Calculated properties

| Compound | Space group | Method | Remark | Result |
|---|---|---|---|---|
| ordered MnAl1.5In0.5 | Fmmm, No. 69 | PET-OMat-S (machine-learned potential) | - | cell volume (24 atoms) 414.6 Å³; volume per atom 17.28 Å³ |
| TaRhCoHg | I-4m2, No. 119 | SevenNet-0 (machine-learned potential) | doubtful: it relaxed to a cell whose proportions differ from the given one's by over 8% | volume of the conventional unit cell (Z = 2) 126.5 Å³ |
| CdMnSe2 | P3m1, No. 156 | DFT-PBE | - | cell volume 111.1 Å³; number of formula units Z 1 |
| CoPtPdCu | F-43m, No. 216 | EAM (force field) | - | unit-cell volume (Z = 4) 203.7 Å³; volume per atom 12.73 Å³ |
| CsGdZnTe3 | Cmcm, No. 63 | RPBE | - | unit cell volume (Z = 4) 984.0 Å³ |
| AlSc2Hf | P4/mmm, No. 123 | rVV10 | - | unit-cell volume 85.28 Å³; number of formula units Z 1 |
| MgAg4Sn | Cmmm, No. 65 | DFT (r2SCAN) | - | cell volume 223.1 Å³; number of formula units Z 2; volume per atom 18.59 Å³ |
| ThAgAsO | P4/nmm, No. 129 | DFT (r2SCAN) | - | volume of the conventional unit cell (Z = 2) 146.7 Å³; volume per atom 18.34 Å³ |